Compound, Space group, Functional, Magnetic moment [μB/formula unit]
PuCu2Si2, I4/mmm, r2SCAN, 0.00